| Formula | Symmetry | Method | Remark | Magnetic moment [μB per formula unit] |
|---|---|---|---|---|
| TiW₂O₆F₃ | P3m1, trigonal | DFT (PBEsol) | - | 0.00 |
| IO2F | Pca21 | r2SCAN+D4 | - | 0.00 |
| Cs₃V₂CrF₁₂ | Amm2, orthorhombic | HSE03 | another spin order may be lower | 7.00 |
| La₂MgSi₂Te₂ | P3̄m1, trigonal | DFT (r2SCAN) | - | 0.00 |
| ScRhH₄ | Cmcm, orthorhombic | DFT (r2SCAN) | - | 0.00 |
| CaGa₂N₂ | R3̄m, rhombohedral | hybrid DFT (HSE06) | - | 0.00 |
| Mg₂Fe₉ZnO₁₆ | C222, orthorhombic | DFT (r2SCAN) | another spin order may be lower | 4.14 |
| K₄ScCr₂F₁₂ | I4₁, tetragonal | r2SCAN+U | - | 0.00 |
| zinc orthotellurate | Ia3̄, cubic | DFT (r2SCAN) | - | 0.00 |
| Ti₄MnNi₃Pb₂Sb₂ | Cmm2, orthorhombic | DFT (PBEsol) | the magnetic order is undecided | 0.00 |
| Sn3O2(OH)2 | P-421c | r2SCAN+rVV10 | - | 0.00 |
| rutile vanadium dioxide | - | BEEF-vdW | - | 1.00 |
| CaYbNi₂H₄ | P4/mmm, tetragonal | DFT (r2SCAN) | the magnetic order is undecided | 0.00 |
| NaSr₃RhO₆ | R3̄c, rhombohedral | DFT (r2SCAN) | - | 2.00 |
| CrCoSi | Pnma, orthorhombic | DFT (r2SCAN) | - | 0.00 |
| KMoS2 | P-1 | DFT (r2SCAN) | - | 0.00 |
| Na₂SrTa₂O₇ | I4/mmm, tetragonal | DFT (r2SCAN) | - | 0.00 |
| KFeAlH₆ | Imma, orthorhombic | DFT (r2SCAN) | - | 0.00 |
| MnCo₂As₂ | P2₁/m, monoclinic | r2SCAN+rVV10 | - | 0.00 |
| (CNCl)(CCl₄) | P3m1, trigonal | r2SCAN+D4 | - | 0.00 |
| Co₅Be₄P | R3̄m, rhombohedral | DFT (r2SCAN) | - | 0.00 |
| YTiIr₂ | Fm3̄m, cubic | DFT (r2SCAN) | - | 0.6 |
| Co₄Ti₄Ge₇ | I4/mmm, tetragonal | DFT (PBE) | - | 0.00 |
| VN | I4/mmm | r2SCANh | - | 0.00 |